First-principles data

ordered Hf0.5Zr0.5O2 (space group Pc), Sr-H pair (Sr_Hf–H_i), ordered alloy | HSE06 (remark: the host may rearrange around Sr_Hf–H_i(+1)) | total magnetic moment in charge state +1: 0 μB
beta-Si3N4 (space group P63/m), vacancy of Si next to interstitial O | HSE06 (remark: v_Si–O_i(0) can rearrange into a lower defect; v_Si–O_i can rearrange into a lower defect) | total magnetic moment in charge state 0: 2 μB